Q: What does HSE give for orthorhombic CdPbSnTe₃(100) (space group Imm2) (film thickness 4.4 Å) (remark: doubtful: it includes the strain energy of another functional's geometry)?
A: The surface energy is 0.14 J/m².

Q: What does r²SCAN+U give for monoclinic CoO₆SbSr₂(001) (space group C2/m) (a half layer of Co termination above O)?
A: The surface energy is 1.29 J/m².

Q: What does r²SCAN give for orthorhombic Dy₂S₅Sn(100) (space group Pbam)?
A: The surface energy is 0.33 J/m².

Task: estimate the SevenNet-0 (machine-learned potential) result for orthorhombic Al₂Ba₃Ge₂(100) (space group Immm) (film thickness 8.6 Å).
Answer: surface energy 0.50 J/m²

Q: What does r²SCAN+rVV10 give for orthorhombic InScTe₃(010) (space group Cmc2₁)?
A: The surface energy is 0.13 J/m².

Q: What does r²SCAN give for the (010) surface of CaMg2Ga (space group Cmcm) (ending in Ca over 2 Mg)?
A: The surface energy is 0.78 J/m².

Task: estimate the r²SCAN result for tetragonal ordered MgTe₀.₂₅Se₀.₅S₀.₂₅(100) (space group P-4m2).
Answer: surface energy 0.50 J/m²

Q: What does r²SCAN give for hexagonal Co₃Mo(10-10) (space group P-6m2)?
A: The surface energy is 2.00 J/m².

Q: What does GGA-PBEsol give for the (11-20) surface of MgPb3SnS5 (space group R3m) (6.1 Å film)?
A: The surface energy is 0.55 J/m².

Task: estimate the GGA-PBEsol result for cubic InPdPtSc(110) (space group F-43m) (film thickness 4.6 Å).
Answer: surface energy 1.27 J/m²

Q: What does r²SCAN give for monoclinic C₄Nb₂Ti₃(001) (space group C2/m)?
A: The surface energy is 2.49 J/m².

Task: estimate the r²SCAN+rVV10 result for orthorhombic PbS₂Sn(112) (space group Pmc2₁).
Answer: surface energy 0.46 J/m²

Task: estimate the r²SCAN result for the (100) surface of In3GaP4 (space group P-43m).
Answer: surface energy 1.03 J/m²

Task: estimate the r²SCAN result for triclinic AgF₇V₂(011) (space group P-1) (remark: may be polar).
Answer: surface energy 0.54 J/m²

Q: What does r²SCAN+rVV10 give for the (01-12) surface of L11 PdAg (space group R-3m)?
A: The surface energy is 1.53 J/m².

Q: What does r²SCAN give for a (102) slab of orthorhombic silver sulfide (Ag₂S) (space group Cmcm) (Ag₂S termination above Ag₂S)?
A: The surface energy is 0.31 J/m².